First-principles data

compound; space group; theory; cell volume [Å³]; number of atoms in the cell; volume per atom [Å³]
Ga4 P3 Sb1; Cm, no. 8; DFT (PBEsol); 352.0; 16; 22.00